r²SCAN with spin–orbit coupling gives triclinic C13H22O4 in No. 2 a valence-band spin splitting of 0.00 meV, a linear-in-k valence-band spin-splitting parameter of 0.00 eV Å, a SOC-induced conduction-band spin splitting of 0.00 meV and a spin-splitting strength α in the conduction band of 0.00 eV Å. r²SCAN with spin–orbit coupling gives tetracalcium phosphate (Ca4O(PO4)2) a valence-band spin splitting of 0.00 meV and a SOC-induced conduction-band spin splitting of 0.00 meV. r²SCAN with spin–orbit coupling gives In4I3Cl in Cmmm a valence-band spin splitting of 0.00 meV, a linear-in-k valence-band spin-splitting parameter of 0.00 eV Å, a SOC-induced conduction-band spin splitting of 0.00 meV and a spin-splitting strength α in the conduction band of 0.00 eV Å. r²SCAN with spin–orbit coupling gives orthorhombic Sr2SiS4 in No. 62 a valence-band spin splitting of 0.00 meV, a linear-in-k valence-band spin-splitting parameter of 0.00 eV Å, a SOC-induced conduction-band spin splitting of 0.00 meV and a spin-splitting strength α in the conduction band of 0.00 eV Å.